compound, space group, method, result
lithium tetrahydridogallate, "I41/amd, #141", r²SCAN+rVV10, unit-cell volume (Z = 4) 243.8 Å³
WNi3Zn2, "P4/mmm, #123", r²SCAN+rVV10, unit cell volume 71.64 Å³; number of atoms in the cell 6
MnFeNi2, Imm2, DFT-PBEsol, volume of the conventional unit cell 85.03 Å³; number of atoms in the cell 8
TiNb3C2P2, P3m1, r²SCAN+rVV10+SOC, volume of the conventional unit cell 106.4 Å³; number of formula units Z 1